DFT results

- PbSnO3/LaxBi1−xScO3 (x = 0.5) interface grown on La0.5Bi0.5ScO3(001): a dielectric-dependent hybrid with spin–orbit coupling (remark: this method failed a lab check: barrier for electrons) conduction band offset (La0.5Bi0.5ScO3 relative to PbSnO3) 0.936 eV
- CuGaTeS in Cc, -1% biaxial strain in the (001) plane: r²SCAN ΔE vs. the undeformed cell 1.250 meV per atom, mean in-plane stress σ_∥ (positive = tensile) -0.857 GPa
- Y6O in Pnma, #62: r²SCAN elastic stiffness constant C44 25.0 GPa, elastic stiffness constant C55 26.8 GPa, elastic stiffness constant C66 26.9 GPa
- La2Pd3Ga4Al in P-4m2, #115: r²SCAN La 5d contribution to N(E_F) in states per eV per La atom 0.80, La 4f contribution to N(E_F) in states per eV per La atom 0.083, Pd 4d contribution to N(E_F) in states per eV per Pd atom 0.23, Ga 4s contribution to N(E_F) in states per eV per Ga atom 0.033, Ga 4p contribution to N(E_F) in states per eV per Ga atom 0.55, Al 3p contribution to N(E_F) in states per eV per Al atom 0.22
- MgIrRuFeC in Pmmm, #47: HSE (remark: not the ground state) mean density of states in a window of roughly ±0.2 eV centred on E_F 0.239 states/eV per atom, spin polarization around the Fermi energy -37.22 %, G_Hill 104.5 GPa, VRH-averaged elastic modulus E 268.6 GPa, highest spin magnetic moment among all atomic sites 3.146 μ_B, VRH Poisson's ratio 0.285
- PtGaAl in F-43m, #216: r²SCAN density ρ 9.38 g/cm^3, cohesive energy per atom 4.84 eV atom⁻¹, DOS at the Fermi level 0.364 per eV per atom
- LiZn2ReN4 in Pmn2_1, #31: r²SCAN shifted to the HSE06 gap refractive index n_a at 589 nm 2.60, refractive index n_b at 589 nm 2.73, index of refraction for c-polarized light (589 nm) 2.73
- AgNi2IrO6 in R3, #146: r²SCAN+U (remark: elastically unstable) density ρ 7.86 g/cm^3
- Mn3Co4Pb in P4/mmm, on the lattice of Mn3Co4Ge: r²SCAN mean density of states in a window of roughly ±0.2 eV centred on E_F 0.677 states/eV per atom, spin polarization around the Fermi energy 74.94 %, highest spin magnetic moment among all atomic sites 3.208 μ_B
- P21/c MoO2(10-1) on Cmcm ZrSi(001): r²SCAN+rVV10 separation work 2.53 J m-2, minimum distance across the interface d_min 1.96 angstrom, contact potential difference Φ(MoO2) − Φ(ZrSi) 1.18 eV
- Zr3Zn in I4/mmm, #139: vdW-DF3-opt2 formation energy per atom -0.15 eV atom⁻¹
- Na2Cd2TeO6 in C2/m: r²SCAN shifted to the HSE06 gap refractive index at 589 nm approximately along c* 1.79, refractive index n_b at 589 nm 1.88, index of refraction at 4° to the a-axis for a wavelength of 589 nm 1.88
- Fe2Ni5Rh4 in C2/m, #12: r²SCAN on-site magnetic moment m_Fe 3.23 μ_B
- ZrNb2H6 in Immm, #71: r²SCAN+rVV10, from the Fermi surface mean intraband plasma frequency 4.10 eV
- BaMgZrSe4 in P4/nbm, #125, +1.6% (001) biaxial strain: HSE lowest ω_opt(Γ) (< 0 if imaginary) 36.67 1/cm
- ScS (100)/CaMnO3 (010) interface: r²SCAN+rVV10 with HSE06 band edges (remark: this method failed a lab check: a barrier's change between two metals on one substrate) Φ_Bn -0.393 eV, Φ_Bp 2.30 eV
- TaNb14In in P4/mmm, #123: r²SCAN V_zz at the In nucleus -0.50 ×10²¹ V/m², η_Q(In) 0.00, magnitude of the In quadrupole coupling constant 9.32 MHz, highest ν_NQR(In) 1.55 MHz
- Li2HgSiO4 in I-42m, #121: r²SCAN E_hull 22 meV per atom, cohesive energy per atom 4.59 eV atom⁻¹, density ρ 5.75 g/cm^3, ΔE_f with SOC -2.129 eV atom⁻¹
- TaCrGaC in P6_3mc, #186: r²SCAN magnitude of the Cr quadrupole coupling constant 2.75 MHz, highest ν_NQR(Cr) 1.38 MHz, V_zz at the Ga nucleus -13.3 ×10²¹ V/m², η_Q(Ga) 0.00, magnitude of the Ga quadrupole coupling constant 55.1 MHz, highest ν_NQR(Ga) 27.5 MHz
- LiCaRuF6 in P-31c, #163: r²SCAN on-site magnetic moment m_Ru 0.65 μ_B
- Hg3Cd8RuTe8Se4 in Cm: r²SCAN+rVV10 (remark: the magnetic order is undecided) maximum local magnetic moment 2.45 μ_B, magnetisation μ_0M 0.06 T
- TaTcS4 in Pm: r²SCAN+rVV10 in-plane electron effective mass 2.3 mₑ, electron effective mass m_n* (density of states) 8.7 mₑ, N_C (300 K) 6.4e+20 cm⁻³, E_CB2 − E_CB1 1.13 eV, hole eff. mass 0.94 mₑ, hole effective mass parallel to the layers 0.77 mₑ
- PtRh2S4 in Fd-3m: r²SCAN occupation n_5d per Pt atom 8.6, occupied Pt 5d band centre relative to E_F -3.45 eV, occupation n_4d per Rh atom 7.9, occupied Rh 4d band centre relative to E_F -3.00 eV, occupation n_3p per S atom 4.3, occupied S 3p band centre relative to E_F -4.58 eV
- NaCr3O8 in C2/m, #12: r²SCAN+U per-axis rms displacement of Na atoms from equilibrium at 298 K 0.138 angstrom, per-axis rms displacement of Cr atoms from equilibrium at 298 K 0.081 angstrom, per-axis rms displacement of O atoms from equilibrium at 298 K 0.113 angstrom